Calculated properties

Ti2S [Pnma, orthorhombic]; r2SCAN meta-GGA; ρλ along the worst axis 20.6 ×10⁻¹⁶ Ω m²
Ba2SrSbN [P4/mmm, tetragonal]; r²SCAN+rVV10; ρλ along the worst axis 896 ×10⁻¹⁶ Ω m²
Pd8Sb [I4/mmm]; r2SCAN meta-GGA; ρλ along the worst axis 9.82 ×10⁻¹⁶ Ω m²
Ti8Al2C3N3 [P-3m1, trigonal]; r2SCAN meta-GGA; ρλ along the worst axis 39.6 ×10⁻¹⁶ Ω m²
Pt3Se4 [R-3m, rhombohedral]; r²SCAN+rVV10; ρλ along the worst axis 47.4 ×10⁻¹⁶ Ω m²
La2Zn7Ge [P-4m2]; r2SCAN meta-GGA; ρλ along the worst axis 27.3 ×10⁻¹⁶ Ω m²
Y2Co2B2CN [P4mm, tetragonal]; r2SCAN meta-GGA; ρλ along the worst axis 58.6 ×10⁻¹⁶ Ω m²
La2RuP [Amm2, orthorhombic]; r2SCAN meta-GGA; ρλ along the worst axis 44.8 ×10⁻¹⁶ Ω m²
Ni2CuZn6 [P-3m1]; r2SCAN meta-GGA; ρλ along the worst axis 8.24 ×10⁻¹⁶ Ω m²
BaPtIn3 [I4mm]; r2SCAN meta-GGA; ρλ along the worst axis 23.0 ×10⁻¹⁶ Ω m²
Zr6CuC4 [Cmcm, orthorhombic]; r2SCAN meta-GGA; ρλ along the worst axis 46.4 ×10⁻¹⁶ Ω m²
Sc2ZrAl [I4/mmm, tetragonal]; r2SCAN meta-GGA; ρλ along the worst axis 24.8 ×10⁻¹⁶ Ω m²